| Compound | Symmetry | Functional | Result |
|---|---|---|---|
| SrCeN2 | R-3m | DFT (r2SCAN) | harmonic average of the effective mass of holes over crystal directions 0.912 m₀ |
| Fr3CeF7 | Cm, #8 | r²SCAN+U | 5d orbital population per Ce atom (occupied states) 1.2; centroid of the occupied Ce 5d PDOS (E_VBM = 0) -1.72 eV; 4f orbital population per Ce atom (occupied states) 0.7; centroid of the occupied Ce 4f PDOS (E_VBM = 0) -0.74 eV; 2p orbital population per F atom (occupied states) 5.6; centroid of the occupied F 2p PDOS (E_VBM = 0) -0.83 eV |
| Pr2OCl3 | C2/m, #12 | Boltzmann equation in r²SCAN+rVV10 | ratio of coherence conductivity κc to total lattice thermal conductivity κL at 300 K (BTE with the r2SCAN functional) 3.00 %; lattice thermal conductivity anisotropy ratio κ_max/κ_min at 300 K (BTE, r2SCAN) 3.17; worst-direction phonon thermal conductivity kph at 300 K (Boltzmann transport, r2SCAN) 1.93 W m⁻¹ K⁻¹; mean fractional phonon linewidth at T = 300 K from r²SCAN Boltzmann transport calculations 1.50 %; r²SCAN+rVV10 κl,avg at T = 300 K 3.8 W m⁻¹ K⁻¹ |
| Cs2PdC2 | P-3m1, #164 | DFT (r2SCAN) | strongest infrared line wavenumber 297 cm-1; highest infrared intensity among the vibrational modes 176 km/mol; total integrated IR intensity 376 km/mol; maximum polar LO phonon wavenumber 505 cm-1 |
| Sc3Zr3MnBi2 | P-62m, #189 | DFT (r2SCAN) | magnetic moment 0.00 Bohr magnetons per atom |
| Ni(O2)F | C2221, #20 | r²SCAN+U | interband contribution to ε2 at 0.5 eV 17; interband contribution to ε2 at 0.75 eV 18; interband contribution to ε2 at 1 eV 12; interband contribution to ε2 at 1.25 eV 7.5; interband contribution to ε2 at 1.5 eV 2.6; interband contribution to ε2 at 2 eV 0.98 |
| Ti2NiAl3 | R-3m, #166 | hybrid DFT (HSE06) | frequency of the lowest Γ-point optical mode (negative values denote imaginary frequencies) 119.0 cm-1 |
| V6P2N | C2/m, #12 | DFT (r2SCAN) | interband contribution to ε2 at 0.5 eV 85; interband contribution to ε2 at 0.75 eV 58; interband contribution to ε2 at 1 eV 42; interband contribution to ε2 at 1.25 eV 35; interband contribution to ε2 at 1.5 eV 32; interband contribution to ε2 at 2 eV 25 |
| VGa | P4/mmm, #123 | r²SCAN with spin–orbit coupling | m_orb(V) for M ∥ c -0.022 Bohr magnetons; μ_orb of V (spins ∥ a) -0.018 Bohr magnetons |
| SrZrSi2O7 | P21/c, #14 | DFT (r2SCAN) | electron effective mass m* 8.10 m₀ |
| ZrS2 | C2/m, #12 | DFT (r2SCAN) | electron effective mass along b 0.35 m₀; electron effective mass at 21° from [10−1] 1.4 m₀; electron effective mass at 34° from [101] 3.8 m₀ |
| Be2CdSe2Te | Cmc21, #36 | hybrid DFT (HSE06) | E_form -0.72 eV per atom |
| Sc4GaGeO | Cmcm | DFT (r2SCAN) | EFG tensor eigenvalue Vzz for Ga -2.71 ×10²¹ V/m²; (Vxx − Vyy)/Vzz at the Ga site 0.01; magnitude of the Ga quadrupole coupling constant 11.2 MHz; max. NQR freq. (Ga) 5.60 MHz; EFG tensor eigenvalue Vzz for Ge -3.91 ×10²¹ V/m²; (Vxx − Vyy)/Vzz at the Ge site 0.03 |
| Pu2Ti2O5S2 | I4/mmm, #139 | DFT (r2SCAN) | magnetic moment 0.91 Bohr magnetons per atom |
| WMo2O8 | P-3m1 | DFT (r2SCAN) | E_form -2.07 eV per atom |
| W2Ni3Si | P63/mmc, #194 | DFT (r2SCAN) | 5d orbital population per W atom (occupied states) 5.1; tungsten 5d band centre (filled states only, Fermi level at zero) -2.72 eV; 3d orbital population per Ni atom (occupied states) 8.8; nickel 3d band centre (filled states only, Fermi level at zero) -2.62 eV; 3p orbital population per Si atom (occupied states) 3.1; silicon 3p band centre (filled states only, Fermi level at zero) -4.91 eV |